formula; method; remark; result
CuAu(101) in contact with NiSi2(111); r²SCAN+rVV10; -; "work of separation W_sep 2.50 J/m²; work of adhesion (capped at twice the metal surface energy) 2.50 J/m²; equilibrium interfacial distance d_0 1.84 angstrom"
W(110) on MoSi2(110) (molybdenum disilicide structure); r²SCAN+rVV10; -; "work of separation W_sep 5.08 J/m²; work of adhesion (capped at twice the metal surface energy) 5.08 J/m²; equilibrium wetting angle θ_eq 73 deg; equilibrium interfacial distance d_0 2.25 angstrom"
trigonal SiTe2(01-11) grown on orthorhombic AlGaN2(100) [wurtzite (11-20)]; r²SCAN+rVV10; this method failed a lab check: work of separation; work of separation W_sep 1.29 J/m²
monoclinic LaTaO4(100) grown on orthorhombic P(010); r²SCAN+rVV10; -; "work of separation W_sep 0.45 J/m²; closest atomic contact across the interface 2.79 angstrom; interfacial dipole 0.03 eV"
hexagonal Ti2GaC(0001) grown on cubic TaN(100); r²SCAN+rVV10; -; "work of separation W_sep 3.98 J/m²; closest atomic contact across the interface 2.07 angstrom; contact potential V_c 1.73 eV"
Cmcm ZrSi(010) on P212121 Ag2SiO3(001); r²SCAN+rVV10; this method failed a lab check: work of separation; work of separation W_sep 2.09 J/m²
Fm-3m Ca(110) on P31c Si3N4(10-10); r²SCAN+rVV10; this method failed a lab check: work of separation; work of separation W_sep 3.21 J/m²
tetragonal CuInSe2(110) grown on cubic InP(110); r²SCAN+rVV10; -; "work of separation W_sep 1.37 J/m²; closest atomic contact across the interface 2.23 angstrom; interfacial dipole 0.161 eV"
cubic TbHg(110) grown on cubic YNiBi(110); r²SCAN+rVV10; this method failed a lab check: work of separation; work of separation W_sep 1.97 J/m²
AlB2-type ThNi2(10-11) grown on tetragonal Sr2ZnN2(110); r²SCAN+rVV10; this method failed a lab check: work of separation; work of separation W_sep 1.71 J/m²
Fm-3m Ac(110) on Pm-3m SrZrO3(100), fit 4; r²SCAN+rVV10; this method failed a lab check: work of separation; work of separation W_sep 1.45 J/m²
tetragonal Ta2B(101) grown on hexagonal Ru(0001); r²SCAN+rVV10; -; "work of separation W_sep 5.31 J/m²; closest atomic contact across the interface 2.23 angstrom; contact potential V_c -1.26 eV"